Computed values

- delta-Sb2Te, S on the Te site (S_Te) (3-fold site), 1 in 12: rVV10 (remark: doubtful) density of states within about 0.4 eV of the Fermi energy 0.169 states/eV per atom
- Al3As4In in Fmmm, orthorhombic: HSE06 density of states within about 0.4 eV of the Fermi energy 0.341 states/eV per atom
- Al2IrTa in P4/mmm, tetragonal, Zn on the Al site (Zn_Al), 1 in 16: r2SCAN density of states within about 0.4 eV of the Fermi energy 0.232 states/eV per atom
- AsBiSc4Se2 in P2/m, monoclinic: HSE06 density of states within about 0.4 eV of the Fermi energy 0.348 states/eV per atom